## Sc2VNi9 in P4/mmm
HSE12 results
density of states within about 0.4 eV of the Fermi level: 0.235 states/eV per atom

## α-RbN3 in I4/mcm
DFT-HSE06 results
calculated least direct gap: 5.54 eV
calculated band gap with spin-orbit coupling: 5.54 eV

## Pd (001)/Nb2O5 (100) (B-type pentoxide structure) interface
r2SCAN+rVV10 results
remark: this method failed a lab check: a work of adhesion's change between two substrates
work of separation: 1.21 J/m²
work of adhesion (at most twice the metal's surface energy): 1.21 J/m²
contact angle: 115 degrees

## Hg2NiPoO6 in R-3
r2SCAN+U results
electrons per atom (filled shells, Hg 5d): 9.9
band centre from the Fermi level (filled shells, Hg 5d): -4.97 eV
electrons per atom (filled shells, Ni 3d): 8.1
band centre from the Fermi level (filled shells, Ni 3d): -2.72 eV
electrons per atom (filled shells, Po 6p): 1.4
band centre from the Fermi level (filled shells, Po 6p): -5.15 eV

## Sr4SbAsO in I4mm, Ho_{Sr}, 4b site (0, 0.5, 0.16)
r2SCAN+rVV10 with HSE06 band edges results
remark: further charges may be stable; 4f levels left out
transition level above valence band (+1/0): 1.73 eV
transition level below conduction band (+1/0): 0.01 eV

## CsCOF3 in P21/c
DFT-r2SCAN results
bulk over shear modulus: 3.38
longitudinal sound speed: 2.54 km/s
transverse sound speed: 1.17 km/s
mean sound speed: 1.32 km/s
Debye temperature: 149 K
minimum lattice thermal conductivity: 0.39 W/(m K)

## antiperovskite Mg3AsN in Pm-3m, holes
HSE06 with spin–orbit coupling results
highest power factor over relaxation time (300 K): 5.5 ×10¹⁰ W/(m K² s)
highest power factor over relaxation time (600 K): 23 ×10¹⁰ W/(m K² s)
highest power factor over relaxation time (900 K): 54 ×10¹⁰ W/(m K² s)

## Cu2S2O7 in C2/c
DFT-r2SCAN results
field gradient Vzz (Cu): -7.32 ×10²¹ V/m²
field gradient's asymmetry (Cu): 0.83
quadrupole coupling size (Cu): 38.9 MHz
highest NQR line (Cu): 21.6 MHz
field gradient Vzz (S): 6.82 ×10²¹ V/m²
field gradient's asymmetry (S): 0.41